Computed values

According to LDA, KNaF2 (space group P4/mmm) (remark: doubtful: it includes the strain energy of another functional's geometry) has an energy of mixing from NaF and KF in the Fm-3m structure of 80.62 meV/atom.